DFT results

Formula	Symmetry	System	Functional	Result
rhombohedral Ta₃LaSr₃O₁₂	R3m, no. 160	positive charge carriers (holes)	HSE06+SOC	S (900 K, doping 1e+18 cm⁻³) 824 uV/K; S (900 K, doping 1e+19 cm⁻³) 626 uV/K; S (900 K, doping 1e+20 cm⁻³) 428 uV/K; S (900 K, doping 1e+21 cm⁻³) 235 uV/K
cubic CoMnTiSi	F4̄3m, no. 216	-	DFT-r2SCAN	closest Mn–Si contact distance 2.46 Å; closest Ti–Co contact distance 2.46 Å